DFT results

## CdZnSeTe [Pmm2]
GGA-PBEsol results
lowest optical phonon at the zone centre (negative if imaginary): 41.04 cm⁻¹
mean linear thermal expansion coefficient at 300 K: 6.445 10⁻⁶/K
mean Grüneisen parameter at 300 K: 0.693
heat capacity at constant pressure at 300 K: 96.68 J/(mol K)
entropy at 298.15 K: 169.16 J/(mol K)

## LaB2C2 [P4/mbm]
GGA-PBEsol results
lowest optical phonon at the zone centre (negative if imaginary): 123.5 cm⁻¹
mean linear thermal expansion coefficient at 300 K: 4.837 10⁻⁶/K
mean Grüneisen parameter at 300 K: 1.075
heat capacity at constant pressure at 300 K: 73.15 J/(mol K)
entropy at 298.15 K: 66.35 J/(mol K)